Simulation summary

DFT (PBEsol) gives Ir3Ca2O8 (R-3m) a cell volume V (hexagonal axes, Z = 3) of 501.8 Å³.

GFN1-xTB (tight binding) predicts that Si3C (R3m) has a cell volume (hexagonal axes) of 195.2 Å³ and a number of atoms in the cell of 12.

rev-vdW-DF2 gives GeSnS2 (P4mm) a cell volume V of 92.82 Å³, a number of formula units Z of 1 and a volume per atom of 23.20 Å³.

r2SCAN0 predicts that YBa26O26N (I4mm) has a volume of the conventional unit cell (108 atoms) of 2244 Å³.

DFT (LDA) predicts that Bi2SnS2Te2 (R3m) has a conventional cell volume (hexagonal axes, Z = 3) of 590.0 Å³.

HISS gives GaNaS2 (I4/mcm) a cell volume V of 347.4 Å³ and a number of formula units Z of 4.

hybrid DFT (HSE06) predicts that TaNa3SeS3 (Cm) has a unit cell volume (Z = 2) of 470.4 Å³.

DFT (LDA) gives Rh2CoSb (I4/mmm) a unit cell volume (8 atoms) of 112.1 Å³.

DFT (PBEsol) predicts that CuCdO2 (I-42d) has a unit cell volume of 216.9 Å³ and a number of atoms in the cell of 16.

DFT (r2SCAN) gives MoNb2Si2 (P4/mbm) a unit cell volume (10 atoms) of 153.2 Å³.

PET-MAD-S 1.6 (machine-learned potential) gives PdHfSb (Pnma) a unit cell volume of 231.4 Å³, a number of formula units Z of 4 and a volume per atom of 19.29 Å³.

PET-MAD-S 1.6 (machine-learned potential) gives Y2SiCrO8 (I-4) a unit cell volume (Z = 2) of 272.5 Å³ and a volume per atom of 11.35 Å³.

DFT (PBEsol) predicts that Ni6MgAs3P (P-6m2) has a unit cell volume of 140.1 Å³ and a number of atoms in the cell of 11.

DFT (PBE) gives Y2LiSi2 (P4/mbm) a conventional cell volume of 214.2 Å³ and a number of atoms in the cell of 10.

DFT (PBEsol) predicts that SnPt2Ca (P4/mmm) has a cell volume V (4 atoms) of 74.51 Å³.

DFT (r2SCAN) predicts that SnLaSbO6 (P312) has a volume of the unit cell of 128.8 Å³ and a number of atoms in the cell of 9.